DFT results

Compound  Symmetry  Functional  Result
Sr2MnIrO6  I4/m  r2SCAN+U  heat of formation -2.2 eV/atom
BaZn₁₁  I4₁/amd  r2SCAN  average QTAIM atomic volume of Ba 24.3 Å^3; average QTAIM atomic volume of Zn 15.8 Å^3
AuSr₂  C2/m  r2SCAN+rVV10  E_exf 48.8 meV/Å²; exfoliation energy 259 meV/atom; Fermi-level DOS of the isolated layer 0.64 per eV per atom; single-layer work function Φ 3.07 eV; M_tot (monolayer) 0.25 μB per formula unit
Im-3m Nb(100) on P63/mmc InGaO3(10-12)  -  r2SCAN+rVV10  minimum interfacial distance 1.96 Å; interface dipole Δ -2.11 eV
BC₂Sc₂  I4/mmm  r2SCAN  bulk modulus B 148 GPa
Fe4Co  Fmmm  r2SCAN  elastic stiffness C44 56.3 GPa; elastic stiffness C55 133 GPa; elastic stiffness C66 112 GPa
Tl6I5F  C2/m  r2SCAN+rVV10  calculated energy band gap 1.9 eV
RbBeScS3  Cmcm  r2SCAN  calculated minimum vertical gap between the valence and conduction bands 2.49 eV